1. Zr2Ti2Co2In5 (P2/m): r2SCAN Vzz(Zr) 4.54 ×10²¹ V/m², EFG asymmetry (Zr) 0.96, absolute value of eQV_zz/h at the zirconium nucleus 19.3 MHz, highest zero-field quadrupole resonance frequency of the Zr nuclei 5.14 MHz, Vzz(Ti) 2.99 ×10²¹ V/m², EFG asymmetry (Ti) 0.67
2. intermetallic Ni3Zn2Al2 (R-3m): r2SCAN imaginary part of the dielectric constant due to interband transitions at 0.5 eV 32, imaginary part of the dielectric constant due to interband transitions at 0.75 eV 24, imaginary part of the dielectric constant due to interband transitions at 1 eV 34, imaginary part of the dielectric constant due to interband transitions at 1.25 eV 34, imaginary part of the dielectric constant due to interband transitions at 1.5 eV 26, imaginary part of the dielectric constant due to interband transitions at 2 eV 12
3. titanium vanadium oxide (Ti2VO5) (C2/c): r²SCAN+U valence-band separation Ev1 − Ev2 within the VBM spin channel 0.00 eV
4. cubic LuPd(100)/tetragonal MgSiAs2(110): r²SCAN+rVV10 with HSE06 band edges (remark: this method failed a lab check: a barrier's change between two metals on one substrate) n-type barrier height 0.64 eV, p-type barrier height 1.11 eV
5. Th2Ge2AsTe (P4/nmm): r2SCAN magnetization M 0.0 μB/atom
6. intermetallic V4CrFe3 (P4/mmm), neutral chromium vacancy (Vac_{Cr}), 32-atom host supercell, chemical potentials taken from the elemental phases: vdW-DF2 (remark: doubtful: it includes the strain energy of another functional's geometry) E_f 2.1 eV
7. strontium yttrium silver selenide (SrYAgSe3) (Cmcm), (100)-plane biaxial strain: +0.5%: PBEsol volume per atom 25 Å³ per atom
8. BiSeO3Cl (Pnma): r2SCAN conduction-band effective mass 1.10 m0
9. C2H5N2Cl (Cmc2_1): r²SCAN+rVV10 Vzz(Cl) -2.60 ×10²¹ V/m², EFG asymmetry (Cl) 0.08, absolute value of eQV_zz/h at the chlorine nucleus 5.13 MHz, highest zero-field quadrupole resonance frequency of the Cl nuclei 2.57 MHz
10. 1L-MoSSe (S side down) supported on Pt3Sn(111): r²SCAN+rVV10 energy per unit area to separate the interface into unrelaxed slabs 1.06 J m⁻², interlayer distance 2.51 angstrom, contact work function 5.22 eV, vacuum-level shift ΔE_vac upon sheet adsorption -0.835 eV
11. zirconium selenide (Zr5Se4) (I4/m): r2SCAN E_form -1.3 eV/atom
12. calcium arsenide (CaAs3) (P-1), valence-band holes: r²SCAN+SOC (remark: The undoped crystal's own electrons and holes change the coefficient by 10 μV/K or more up to 10¹⁹ per cm³ at 300 K, up to 10²⁰ at 600 K and up to 10²⁰ at 900 K, and the second set's often at heavier doping and lower temperature too. Those values, of which some even have their sign reversed, hang on the overlap, and on giving electrons and holes the same relaxation time. r2SCAN can close a real gap) (PF/τ)_max (300 K, abs(S) ≥ 100 μV/K) 7.5 ×10¹⁰ W/(m K² s)
13. InTe2O5F (C222_1): r2SCAN elastic tensor component C44 30.0 GPa, elastic tensor component C55 26.6 GPa, elastic tensor component C66 41.2 GPa
14. intermetallic PdAu5Zn8 (I-4): r2SCAN width of the hyperbolic region 0.00 eV, ⟨ε2^inter⟩ (800–2500 nm) 74
15. intermetallic MgY2Rh (P4/mmm): PBEsol C33 49.82 GPa, C44 31.21 GPa, unscreened plasma energy averaged over polarisation directions 4.305 eV, basal-plane Drude plasma energy ħω_p 4.566 eV, intraband plasma energy for polarisation parallel to the c axis 3.731 eV, orientation-averaged ρλ product 12.70 10⁻¹⁶ Ω m²
16. intermetallic CoRhIn4 (Pmmm), superlattice, 1/1 stacking: SevenNet-0 (machine-learned potential) K0 92 GPa
17. intermetallic MnNi5 (P4/mmm): r2SCAN g(EF) 0.98 per eV per atom
18. iron cobalt tin carbide (Fe2CoSnC) (Cmmm): r2SCAN Bader volume averaged over Fe sites 10.5 Å3, Bader volume averaged over Co sites 11.1 Å3, Bader volume averaged over Sn sites 17.8 Å3, Bader volume averaged over C sites 8.9 Å3
19. B2P2N2Br4Cl6 (Cmce): r²SCAN+rVV10 closest B–N contact distance 1.54 angstrom, closest P–N contact distance 1.56 angstrom, closest P–Cl contact distance 1.97 angstrom, closest B–Br contact distance 2.02 angstrom
20. maricite-type VMgAgO4, neutral silver vacancy (Vac_{Ag}), Ag-rich regime: r2SCAN unrelaxed formation energy E_f 1.26 eV
21. bismuth tin oxide (Bi2SnO4) (P1): r²SCAN+rVV10 E_form -1.4 eV/atom
22. lanthanum yttrium antimonide (LaY2Sb3) (P-3m1): r²SCAN+rVV10 lanthanum 5d density of states at the Fermi energy per eV per lanthanum atom 0.13, lanthanum 4f density of states at the Fermi energy per eV per lanthanum atom 0.029, yttrium 4d density of states at the Fermi energy per eV per yttrium atom 0.11, antimony 5s density of states at the Fermi energy per eV per antimony atom 0.00, antimony 5p density of states at the Fermi energy per eV per antimony atom 0.084
23. Y2Pt4GaSn3 (P-4m2): r2SCAN Bader volume averaged over Y sites 17.0 Å3, Bader volume averaged over Pt sites 25.5 Å3, Bader volume averaged over Ga sites 15.2 Å3, Bader volume averaged over Sn sites 19.3 Å3
24. BaZnAsF (P4/nmm), (102) surface, ending in ZnF over BaAs: r2SCAN calculated band gap at the surface 0.59 eV